tetragonal Mn4Fe2PtNi3 (space group P4mm); PET-OMat-S (machine-learned potential); unit cell volume (10 atoms): 119.3 Å³
rhombohedral SrMg4Sb2Te2 (space group R-3m); optB86b-vdW; cell volume (hexagonal axes, 27 atoms): 768.4 Å³
PbO2 (space group Fm-3m); DFT-r2SCAN; unit cell volume: 150.5 Å³; number of formula units Z: 4; volume per atom: 12.54 Å³
monoclinic Sc4GeTe4 (space group C2/m); r2SCAN+rVV10; volume of the conventional unit cell (18 atoms): 478.3 Å³
tetragonal SrBaZr2O6 (space group P4/mmm); SevenNet-0 (machine-learned potential); conventional cell volume: 150.9 Å³; number of formula units Z: 1; volume per atom: 15.09 Å³
monoclinic MgAg2Al2 (space group C2/m); EAM (force field) (remark: doubtful: it relaxed to a cell whose proportions differ from the given one's by over 8%); cell volume V (10 atoms): 183.4 Å³
HgP2 (space group P63/mmc); HSE06+D3; volume of the conventional unit cell: 135.8 Å³; number of formula units Z: 2
tetragonal FrNa2NbSe4 (space group I-42m); r2SCAN+rVV10; unit cell volume (Z = 2): 530.1 Å³
trigonal BaGdO6I (space group P312); DFT-r2SCAN; volume of the conventional unit cell: 153.6 Å³; number of atoms in the cell: 9; volume per atom: 17.06 Å³
In4Al2NSb5 (space group Pm); PET-OMat-S (machine-learned potential); volume of the conventional unit cell (Z = 1): 363.8 Å³
NiIr2Zn (space group I-4m2); DFT-r2SCAN; cell volume: 104.4 Å³; number of atoms in the cell: 8
monoclinic K2SnCd2Te4 (space group C2/m); DFT-r2SCAN; unit cell volume (18 atoms): 635.7 Å³